DFT results

At the r2SCAN level, ScCu4Sn (F-43m) (remark: elastically unstable) shows an elastic stiffness constant C11 of 95.3 GPa, an elastic stiffness constant C12 of 136 GPa and an elastic stiffness constant C44 of 54.7 GPa.
According to r²SCAN+SOC, CaYAgSe₃ (P2₁/m) (remark: The undoped crystal's own electrons and holes change the coefficient by 10 μV/K or more up to 10¹⁸ per cm³ at 900 K, and the second set's often at heavier doping and lower temperature too. Those values hang on the gap, and on giving electrons and holes the same relaxation time. r2SCAN usually makes a gap too narrow. HSE06 gives these bands a gap of 1.52 eV) has a ratio of electrical conductivity to relaxation time along the highest-conductivity axis at 600 K without doping of 0.00030 ×10¹⁸ per Ω m s, a ratio of electrical conductivity to relaxation time along the highest-conductivity axis at 900 K without doping of 0.017 ×10¹⁸ per Ω m s, a second-largest eigenvalue of the σ/τ tensor at zero doping and 600 K of 0.00018 ×10¹⁸ per Ω m s, a second-largest eigenvalue of the σ/τ tensor at zero doping and 900 K of 0.010 ×10¹⁸ per Ω m s, an undoped electrical conductivity over relaxation time along the third principal axis at 600 K of 2.8e-05 ×10¹⁸ per Ω m s and an undoped electrical conductivity over relaxation time along the third principal axis at 900 K of 0.0014 ×10¹⁸ per Ω m s.
At the r2SCAN level, Y₅Ni₂Ag (I4/mcm) (remark: elastically unstable) shows a D_calc of 5.78 g/cc.
At the r2SCAN level, CaIn2SnO6 (R3) (at 600 K) shows a cubic anharmonic force as a percentage of the harmonic force at classical thermal displacements of 22, a four-phonon percentage of the total scattering rate of heat-carrying phonons of 7 and an off-diagonal contribution to lattice thermal conductivity in percent of 10.
According to r2SCAN, La₃Ga₄Cl (I4/mcm) has an electron–phonon coupling constant λ of 0.32, a Σλ_ν/λ for the three lowest phonon branches (ν = 1–3) of 5 %, a critical temperature for superconductivity of 0.00 K, an anisotropic Tc of 0.00 K, an electronic heat capacity coefficient renormalised by electron-phonon coupling of 7.9 mJ/(K² mol of formula units) and a total density of states at EF (spin up + spin down) of 0.32 per eV per atom.
According to r²SCAN+rVV10 with HSE06 band edges, a bilayer with InOCl on top of InSe (remark: this method failed a lab check: barrier for holes) has a valence-band offset (InSe minus InOCl) of 2.24 eV.
According to r2SCAN, Sr3Sc2O7 (I4/mmm) has a cell parameter a of 4.101 Å, a unit-cell edge length c of 20.80 Å, a D_calc of 4.412 g/cc, an average nearest-neighbor distance ⟨dNN⟩ of 2.192 Å, a min. O–1NN distance of 2.051 Å and a longest O bond length in the first coordination shell of 2.096 Å.
At the PBEsol level, Sr2HfPtO6 (C2/m) (+1.5% biaxial strain in the (001) plane) shows a total (electronic + ionic) dielectric constant of 21.0.
According to r²SCAN+rVV10, Si-ended La₂SiO₅(010) with a Pb(111) overlayer (remark: this method failed a lab check: a work of adhesion's change between two substrates) has an ideal work of separation (W_sep) of 0.440 J/m^2, an adhesion work (no more than twice the surface energy of the metal) of 0.442 J/m^2 and a Young–Dupré contact angle of 92.9 degrees.
According to r2SCAN, fluorite CdF₂ (Fm3̄m) has a shear modulus G of 34.5 GPa, a Young's modulus E of 94.0 GPa, a transverse contraction ratio of 0.36, a D_calc of 6.39 g/cc, a modulus of hydrostatic compression of 113 GPa and an elastic anisotropy (universal index) of 1.0. Experimentally, it has a shear modulus of 33 GPa, a Poisson's ratio of 0.358 (fluorite, 295 K, Hill average of single-crystal constants, ultrasonic pulse), a density of 6.386 g/cm³ (fluorite, 295 K, X-ray) and a bulk modulus of 100.53 GPa (fluorite, 295 K, isothermal, ultrasonic pulse).
According to PBE0, F on O's site next to O on N's site in Si2N2O (Cmc21) has a (2+/0) transition level above the valence band of 2.98 eV and a (0/2-) transition level above the valence band of 5.74 eV.
According to r²SCAN+U, Y₂TiVO₆ (P2₁/c) has an rms vibrational amplitude of V in the a direction at 298 K of 0.059 Å, a b-axis RMS displacement of V at 298 K of 0.057 Å, a r.m.s. amplitude of thermal vibration of V along the c-axis at T = 298 K of 0.058 Å, an rms vibrational amplitude of O in the a direction at 298 K of 0.076 Å, a b-axis RMS displacement of O at 298 K of 0.074 Å and a r.m.s. amplitude of thermal vibration of O along the c-axis at T = 298 K of 0.079 Å.
At the r²SCAN with HSE06 band edges level, F substituting for O in GaAl₃O₆ (R3̄) (18f site at (0.0, 0.31, 0.13)) (remark: further charges may be stable) shows an unpaired-spin count for q = +1 of 0.00 and an unpaired-spin count for q = 0 of 1.
According to r²SCAN+D3(BJ)-ATM, ZnCdSSe (Cm) has a total (electronic + ionic) dielectric constant of 9.1.
At the r2SCAN level, a dilute Cu solute in HfWSi (Pnma) shows a Cu solution energy E_sol of 0.06 eV, an enthalpy of dissolution per Cu atom at saturation of 0.17 eV, a change in crystal volume on incorporating a single copper impurity of 0.5 Å3 and a ΔH_sol(saturation) − ΔH_sol(elemental reference) of 0.11 eV.
According to r2SCAN, Cs3NaRe6(CN)6Se8 (Pmn21) has a formation energy from the elements of -0.49 eV atom⁻¹.
At the r2SCAN level, Sr₂CaAg₄Zn₃ (P4̄m2) shows a Ca quadrupolar coupling magnitude of 1.46 MHz and a highest ν_NQR(Ca) of 0.313 MHz.
According to r²SCAN+SOC, BaPdTe (I4₁md) (remark: The undoped crystal's own electrons and holes change the coefficient by 10 μV/K or more up to 10¹⁸ per cm³ at 600 K and up to 10¹⁹ at 900 K, and the second set's often at heavier doping and lower temperature too. Those values hang on the gap, and on giving electrons and holes the same relaxation time. r2SCAN usually makes a gap too narrow. HSE06 gives these bands a gap of 1.08 eV) has an intrinsic a-axis conductivity normalised by the relaxation time τ at 600 K of 0.020 ×10¹⁸ per Ω m s, an intrinsic a-axis conductivity normalised by the relaxation time τ at 900 K of 0.36 ×10¹⁸ per Ω m s, an intrinsic σ/τ along c at 600 K of 0.045 ×10¹⁸ per Ω m s and an intrinsic σ/τ along c at 900 K of 0.63 ×10¹⁸ per Ω m s.
According to r²SCAN+rVV10, Cs₂NaCmI₆ (Fm3̄m) has an effective density of states in the valence band at 300 K of 3.1e+20 cm⁻³, a separation of the two highest valence bands in the VBM spin channel of 0.00 eV and a ΔE to VB top of opposite spin of 0.00 eV.
According to r²SCAN+rVV10 with HSE06 band edges, S substituting for F in C₂₀H₄F₁₀O₆ (P2₁/c) (Wyckoff site 4e at 0.46, 0.09, 0.85, growth conditions giving the lowest defect formation energy) has a formation energy at the VBM for charge state +1 of 0.74 eV, a formation energy at the VBM for charge state 0 of 0.76 eV and a formation energy at the VBM for charge state -1 of 3.34 eV.
According to r²SCAN+rVV10, In₂UTe₃ (C2/m) has a DOS at EF of 0.43 per eV per atom.
According to r²SCAN+SOC, Bi3CuS5 (C2/m) (remark: The undoped crystal's own electrons and holes change the coefficient by 10 μV/K or more up to 10¹⁹ per cm³ at 300 K, up to 10²⁰ at 600 K and up to 10²⁰ at 900 K, and the second set's often at heavier doping and lower temperature too. Those values, of which some even have their sign reversed, hang on the gap, and on giving electrons and holes the same relaxation time. r2SCAN usually makes a gap too narrow. HSE06 gives these bands a gap of 0.38 eV) has an intrinsic Seebeck coefficient at 300 K with DOS scattering of -168 μV/K, an intrinsic Seebeck coefficient at 600 K with DOS scattering of -113 μV/K and an intrinsic Seebeck coefficient at 900 K with DOS scattering of -94 μV/K.
At the r²SCAN+rVV10 shifted to the HSE06 gap level, RbAgSeCl₆ (P312) shows a long-wavelength refractive index of 1.98, a high-frequency dielectric constant of 3.93, a refractive index at a wavelength of 589 nm of 2.09, a long-wavelength Δn of 0.068, a birefringence value (Δn) at λ = 589 nm of 0.103 and an Abbe number of 11.
According to r2SCAN, CoPd2Pt8 (C2/m) has a mean atomic volume of 14.9 Å³ per atom.